DFT results

1. GaAl2N3 [Cm], Si on Ga's site, site 2a at 0 0 0: r2SCAN with HSE06 band edges trap level Et − Ev (1+/0) 4.63 eV, donor ionization energy (1+/0) 0.05 eV
2. c-zirconium(IV) nitride, substitutional silicon on the nitrogen site: hybrid DFT (HSE06) (remark: further charges may be stable) trap level Et − Ev (3+/1+) 1.08 eV, trap depth Ec − Et (3+/1+) 0.48 eV, trap level Et − Ev (1+/1-) 1.37 eV, trap depth Ec − Et (1+/1-) 0.19 eV
3. wurtz-stannite CdAg2GeS4, cadmium-on-silver antisite: hybrid DFT (HSE06) (remark: further charges may be stable) trap level Et − Ev (1+/0) 1.73 eV, donor ionization energy (1+/0) 0.03 eV
4. MgHgCd2Se4 [I-42m], Li on Cd's site: r2SCAN+rVV10 with HSE06 band edges acceptor ionization energy (0/1-) 0.19 eV, trap depth Ec − Et (0/1-) 1.42 eV
5. CuAgO2 [C2/m], hydrogen interstitial: r2SCAN with HSE06 band edges trap level Et − Ev (1+/0) 0.82 eV, donor ionization energy (1+/0) 0.07 eV
6. SnSr2S4 [Ama2], hydrogen interstitial: DD-RSH-CAM trap level Et − Ev (1+/1-) 2.97 eV, trap depth Ec − Et (1+/1-) 1.35 eV
7. Cd4Te3Se [Pmm2], tellurium-on-cadmium antisite, site 1a at 0 0 0: r2SCAN+rVV10 with HSE06 band edges (remark: further charges may be stable) trap level Et − Ev (2+/1+) 0.13 eV, trap depth Ec − Et (2+/1+) 1.26 eV, trap level Et − Ev (1+/0) 0.52 eV, donor ionization energy (1+/0) 0.88 eV, trap level Et − Ev (0/2-) 1.31 eV, trap depth Ec − Et (0/2-) 0.08 eV
8. GaAl3O6 [R-3], Co on Ga's site: r2SCAN with HSE06 band edges trap level Et − Ev (3+/2+) 0.03 eV, trap depth Ec − Et (3+/2+) 6.85 eV, trap level Et − Ev (2+/1+) 0.47 eV, trap depth Ec − Et (2+/1+) 6.41 eV, trap level Et − Ev (1+/0) 1.57 eV, donor ionization energy (1+/0) 5.32 eV